Simulation summary

We ran r²SCAN on Ta3Re2C (space group P4_132) and found that its total magnetic moment per formula unit is 0.00 μB.

We ran r²SCAN on BaPt(SeO3)2 (space group C2/m) and found that its total magnetic moment is 0.00 μB per formula unit.

We ran r²SCAN on Cr2Si (space group P-3m1) (remark: doubtful) and found that its total magnetic moment is 1.99 μB per formula unit.

We ran GGA-PBE on Cu3Au-type Ni3Pt and found that its total magnetic moment is 2.46 μB per formula unit.

We ran r2SCAN+rVV10 on hexagonal europium trichloride and found that its total magnetic moment is 6.0 μB per formula unit.

When YScO3 (yttrium scandate) (space group Ibca) is calculated with r²SCAN, the total spin moment is 0.00 μB/formula unit.

We ran r²SCAN on Nb2CN (space group R-3m) and found that its total spin moment per formula unit is 0.00 μB.

When HfNbOsB (space group Amm2) is calculated with r²SCAN, the total spin moment is 0.00 μB per formula unit.